{"formula": "triclinic TcCoSr2O6", "sg": "P-1, triclinic", "xc": "r²SCAN+U shifted to the HSE06 gap", "refractive index n (λ → ∞)": 2.75, "high-frequency dielectric constant": 7.57, "index of refraction n for 589 nm light": 2.79, "Δn(λ → ∞)": 0.391, "birefringence at 589 nm": 0.479, "direct absorption onset at α = 1 μm⁻¹ [eV]": 1.48}
{"formula": "trigonal ScCdAgBr6", "sg": "P-31c, trigonal", "xc": "r²SCAN+rVV10 shifted to the HSE06 gap", "refractive index n (λ → ∞)": 2.07, "high-frequency dielectric constant": 4.27, "index of refraction n for 589 nm light": 2.15, "Δn(λ → ∞)": 0.014, "birefringence at 589 nm": 0.015, "V-number": 17}
{"formula": "monoclinic Al2PtBr8", "sg": "C2/m, monoclinic", "xc": "r²SCAN+rVV10 shifted to the HSE06 gap", "refractive index n (λ → ∞)": 1.88, "high-frequency dielectric constant": 3.54, "index of refraction n for 589 nm light": 1.93, "Δn(λ → ∞)": 0.194, "birefringence at 589 nm": 0.230, "V-number": 23}
{"formula": "tetragonal Zn4O3S", "sg": "I-42m, tetragonal", "xc": "r²SCAN shifted to the HSE06 gap", "refractive index n (λ → ∞)": 2.10, "high-frequency dielectric constant": 4.42, "index of refraction n for 589 nm light": 2.24, "Δn(λ → ∞)": 0.026, "birefringence at 589 nm": 0.049, "direct absorption onset at α = 1 μm⁻¹ [eV]": 2.36}
{"formula": "monoclinic HfPb3Li2S6", "sg": "C2/m, monoclinic", "xc": "r²SCAN shifted to the HSE06 gap", "refractive index n (λ → ∞)": 2.88, "high-frequency dielectric constant": 8.30, "index of refraction n for 589 nm light": 3.21, "Δn(λ → ∞)": 0.236, "birefringence at 589 nm": 0.353, "direct absorption onset at α = 1 μm⁻¹ [eV]": 2.51}
{"formula": "triclinic Mn2MgNa3O6", "sg": "P1, triclinic", "xc": "r²SCAN+U shifted to the HSE06 gap", "refractive index n (λ → ∞)": 2.00, "high-frequency dielectric constant": 4.00, "index of refraction n for 589 nm light": 2.09, "Δn(λ → ∞)": 0.203, "birefringence at 589 nm": 0.236, "direct absorption onset at α = 1 μm⁻¹ [eV]": 2.61}
{"formula": "tetragonal CaSr2BaSb2O", "sg": "I4mm, tetragonal", "xc": "r²SCAN+rVV10 shifted to the HSE06 gap", "refractive index n (λ → ∞)": 2.75, "high-frequency dielectric constant": 7.54, "index of refraction n for 589 nm light": 3.20, "Δn(λ → ∞)": 0.052, "birefringence at 589 nm": 0.016, "direct absorption onset at α = 1 μm⁻¹ [eV]": 1.50}
{"formula": "triclinic VLaN3", "sg": "P1, triclinic", "xc": "r²SCAN shifted to the HSE06 gap", "refractive index n (λ → ∞)": 2.85, "high-frequency dielectric constant": 8.14, "index of refraction n for 589 nm light": 3.34, "Δn(λ → ∞)": 0.303, "birefringence at 589 nm": 0.646, "direct absorption onset at α = 1 μm⁻¹ [eV]": 2.25}
{"formula": "monoclinic CaSbS2Br", "sg": "C2/m, monoclinic", "xc": "r²SCAN+rVV10 shifted to the HSE06 gap", "refractive index n (λ → ∞)": 2.50, "high-frequency dielectric constant": 6.24, "index of refraction n for 589 nm light": 2.71, "Δn(λ → ∞)": 0.354, "birefringence at 589 nm": 0.500, "direct absorption onset at α = 1 μm⁻¹ [eV]": 2.67}
{"formula": "monoclinic C14H12CuN4O4", "sg": "C2/c, monoclinic", "xc": "r²SCAN+rVV10 shifted to the HSE06 gap", "refractive index n (λ → ∞)": 1.73, "high-frequency dielectric constant": 2.99, "index of refraction n for 589 nm light": 1.76, "Δn(λ → ∞)": 0.178, "birefringence at 589 nm": 0.200, "V-number": 30}
{"formula": "monoclinic BaAgSe2O6", "sg": "C2/c, monoclinic", "xc": "r²SCAN shifted to the HSE06 gap", "refractive index n (λ → ∞)": 2.26, "high-frequency dielectric constant": 5.10, "index of refraction n for 589 nm light": 2.06, "Δn(λ → ∞)": 0.444, "birefringence at 589 nm": 0.428, "direct absorption onset at α = 1 μm⁻¹ [eV]": 1.49}
{"formula": "Cs2RbInBi2", "sg": "Ibam", "xc": "r²SCAN shifted to the HSE06 gap + spin-orbit coupling", "refractive index n (λ → ∞)": 3.21, "high-frequency dielectric constant": 10.3, "index of refraction n for 589 nm light": 2.95, "Δn(λ → ∞)": 0.378, "birefringence at 589 nm": 0.241, "direct absorption onset at α = 1 μm⁻¹ [eV]": 0.49}
{"formula": "monoclinic Cu3CaBa2F14", "sg": "C2/c, monoclinic", "xc": "r²SCAN shifted to the HSE06 gap", "refractive index n (λ → ∞)": 1.86, "high-frequency dielectric constant": 3.46, "index of refraction n for 589 nm light": 3.39, "Δn(λ → ∞)": 0.357, "birefringence at 589 nm": 2.605, "direct absorption onset at α = 1 μm⁻¹ [eV]": 2.05}
{"formula": "orthorhombic AlScSr2O5", "sg": "Ima2, orthorhombic", "xc": "r²SCAN shifted to the HSE06 gap", "refractive index n (λ → ∞)": 1.82, "high-frequency dielectric constant": 3.32, "index of refraction n for 589 nm light": 1.85, "Δn(λ → ∞)": 0.057, "birefringence at 589 nm": 0.061, "V-number": 44}
{"formula": "CaAg2SiTe4", "sg": "I-42m", "xc": "r²SCAN+rVV10 shifted to the HSE06 gap", "refractive index n (λ → ∞)": 2.72, "high-frequency dielectric constant": 7.41, "index of refraction n for 589 nm light": 3.21, "Δn(λ → ∞)": 0.032, "birefringence at 589 nm": 0.046, "direct absorption onset at α = 1 μm⁻¹ [eV]": 2.16}
{"formula": "hexagonal Zn3LaP3", "sg": "P63/m, hexagonal", "xc": "r²SCAN shifted to the HSE06 gap", "refractive index n (λ → ∞)": 3.23, "high-frequency dielectric constant": 10.4, "index of refraction n for 589 nm light": 3.65, "Δn(λ → ∞)": 0.144, "birefringence at 589 nm": 0.473, "direct absorption onset at α = 1 μm⁻¹ [eV]": 1.56}
{"formula": "Fr2NaGaF6", "sg": "R-3m", "xc": "r²SCAN shifted to the HSE06 gap + spin-orbit coupling", "refractive index n (λ → ∞)": 1.54, "high-frequency dielectric constant": 2.36, "index of refraction n for 589 nm light": 1.55, "Δn(λ → ∞)": 0.000, "birefringence at 589 nm": 0.000, "V-number": 82}
{"formula": "Li2C2O4", "sg": "P21/c", "xc": "r²SCAN shifted to the HSE06 gap", "refractive index n (λ → ∞)": 1.62, "high-frequency dielectric constant": 2.63, "index of refraction n for 589 nm light": 1.64, "Δn(λ → ∞)": 0.308, "birefringence at 589 nm": 0.327, "V-number": 48}
{"formula": "orthorhombic VGaMg2N4", "sg": "Pmn21, orthorhombic", "xc": "r²SCAN shifted to the HSE06 gap", "refractive index n (λ → ∞)": 2.35, "high-frequency dielectric constant": 5.52, "index of refraction n for 589 nm light": 2.46, "Δn(λ → ∞)": 0.094, "birefringence at 589 nm": 0.115, "V-number": 17}
{"formula": "tetragonal MnLi7N4", "sg": "P42/nmc, tetragonal", "xc": "r²SCAN shifted to the HSE06 gap", "refractive index n (λ → ∞)": 2.28, "high-frequency dielectric constant": 5.20, "index of refraction n for 589 nm light": 2.46, "Δn(λ → ∞)": 0.084, "birefringence at 589 nm": 0.154, "direct absorption onset at α = 1 μm⁻¹ [eV]": 2.62}
{"formula": "trigonal CaBa2H6", "sg": "P-3m1, trigonal", "xc": "r²SCAN shifted to the HSE06 gap", "refractive index n (λ → ∞)": 1.99, "high-frequency dielectric constant": 3.96, "index of refraction n for 589 nm light": 2.08, "Δn(λ → ∞)": 0.055, "birefringence at 589 nm": 0.079, "V-number": 14}
{"formula": "tetragonal CdK2I2F2", "sg": "I4/mmm, tetragonal", "xc": "r²SCAN shifted to the HSE06 gap + spin-orbit coupling", "refractive index n (λ → ∞)": 1.81, "high-frequency dielectric constant": 3.28, "index of refraction n for 589 nm light": 1.86, "Δn(λ → ∞)": 0.156, "birefringence at 589 nm": 0.187, "V-number": 25}
{"formula": "GdAmV2O8", "sg": "I-4m2", "xc": "r²SCAN shifted to the HSE06 gap", "refractive index n (λ → ∞)": 2.02, "high-frequency dielectric constant": 4.09, "index of refraction n for 589 nm light": 2.07, "Δn(λ → ∞)": 0.150, "birefringence at 589 nm": 0.164, "V-number": 26}
{"formula": "monoclinic WZn2CuO6", "sg": "P21/c, monoclinic", "xc": "r²SCAN shifted to the HSE06 gap", "refractive index n (λ → ∞)": 2.29, "high-frequency dielectric constant": 5.23, "index of refraction n for 589 nm light": 2.39, "Δn(λ → ∞)": 0.177, "birefringence at 589 nm": 0.228, "V-number": 15}